Calculated properties

rev-vdW-DF2 gives Mg<sub>2</sub>In<sub>2</sub>SeS<sub>4</sub> (space group P-3m1) a unit cell volume (9 atoms) of 209.1 Å³.